First-principles data

GGA-PBEsol gives Ga3AlAs2Sb2 (P3m1) (-1% biaxial strain in the (11-20) plane) (remark: without LO-TO splitting) a highest phonon wavenumber at q = 0 (without LO–TO splitting) of 351 cm^-1.
PET-OMat-S (machine-learned potential) gives tetragonal Ti2Mo2Pt (I4/mmm) (remark: without LO-TO splitting) a highest phonon wavenumber at q = 0 (without LO–TO splitting) of 296 cm^-1.
GGA-PBEsol gives trigonal Ag2Sn3 (P-3m1) (remark: without LO-TO splitting) a highest phonon wavenumber at q = 0 (without LO–TO splitting) of 132 cm^-1.
HSE gives orthorhombic CaLaGa4 (Imm2) (remark: without LO-TO splitting) a highest phonon wavenumber at q = 0 (without LO–TO splitting) of 208 cm^-1.
rVV10 predicts that WSeTe (C2/m) (-3% biaxial strain in the (100) plane, other dimensions held) (remark: without LO-TO splitting) has a highest phonon wavenumber at q = 0 (without LO–TO splitting) of 281 cm^-1.
HSE predicts that L12 Ni3Fe (-2% uniaxial strain along [110]) (remark: without LO-TO splitting) has a highest phonon wavenumber at q = 0 (without LO–TO splitting) of 314 cm^-1.
SevenNet-l3i5+D3(BJ) (machine-learned potential) gives Ba2CaZnC4O12 (Pm) (remark: without LO-TO splitting) a highest phonon wavenumber at q = 0 (without LO–TO splitting) of 1553 cm^-1.
r²SCAN gives CsH2N (Cm) (+1% biaxial strain in the (100) plane) (remark: without LO-TO splitting) a highest phonon wavenumber at q = 0 (without LO–TO splitting) of 3436 cm^-1.
Stillinger-Weber (force field) gives orthorhombic Hg3S2Se (Cmc21) (remark: without LO-TO splitting) a highest phonon wavenumber at q = 0 (without LO–TO splitting) of 347 cm^-1.
r²SCAN predicts that LuSi (Cmcm) (remark: without LO-TO splitting) has a highest phonon wavenumber at q = 0 (without LO–TO splitting) of 362 cm^-1.
r²SCAN gives Co8Ir (I4/mmm) (remark: without LO-TO splitting) a highest phonon wavenumber at q = 0 (without LO–TO splitting) of 279 cm^-1.
r²SCAN predicts that monoclinic Ba2Ag(PO4)2 (C2/m) (remark: without LO-TO splitting) has a highest phonon wavenumber at q = 0 (without LO–TO splitting) of 1102 cm^-1.
r²SCAN gives monoclinic Ca7NbSi2N9 (P21/m) (remark: without LO-TO splitting) a highest phonon wavenumber at q = 0 (without LO–TO splitting) of 899 cm^-1.
GGA-PBEsol gives Si2GeSn (Pmm2) (+3% biaxial strain in the (001) plane) (remark: without LO-TO splitting) a highest phonon wavenumber at q = 0 (without LO–TO splitting) of 419 cm^-1.
r²SCAN gives monoclinic KRbAuBr3F (Pm) (remark: without LO-TO splitting) a highest phonon wavenumber at q = 0 (without LO–TO splitting) of 283 cm^-1.
LDA predicts that orthorhombic Sc3AlSi2 (Immm) (remark: without LO-TO splitting) has a highest phonon wavenumber at q = 0 (without LO–TO splitting) of 377 cm^-1.
SG4 gives orthorhombic BeZnS2 (Pmn21) (remark: without LO-TO splitting) a highest phonon wavenumber at q = 0 (without LO–TO splitting) of 593 cm^-1.
r2SCAN+U gives triclinic MoP4O12 (P-1) (remark: without LO-TO splitting) a highest phonon wavenumber at q = 0 (without LO–TO splitting) of 1348 cm^-1.
r2SCAN+D3(BJ)-ATM gives RbRhS2 (P-3m1) (remark: without LO-TO splitting) a highest phonon wavenumber at q = 0 (without LO–TO splitting) of 330 cm^-1.
r²SCAN gives orthorhombic SrSnO3 (Pnma) (remark: without LO-TO splitting) a highest phonon wavenumber at q = 0 (without LO–TO splitting) of 750 cm^-1.
SevenNet-l3i5 (machine-learned potential) gives hexagonal ScHfN (P-6m2) (remark: without LO-TO splitting) a highest phonon wavenumber at q = 0 (without LO–TO splitting) of 408 cm^-1.
HSE06+D3(BJ) predicts that rhombohedral Pd3SeS5 (R3) (remark: without LO-TO splitting) has a highest phonon wavenumber at q = 0 (without LO–TO splitting) of 343 cm^-1.
r²SCAN gives CuAu-type CuGaTe2 (remark: without LO-TO splitting) a highest phonon wavenumber at q = 0 (without LO–TO splitting) of 224 cm^-1.
r²SCAN predicts that CaNiOTe (P21/m) (remark: has imaginary modes; without LO-TO splitting) has a highest phonon wavenumber at q = 0 (without LO–TO splitting) of 479 cm^-1.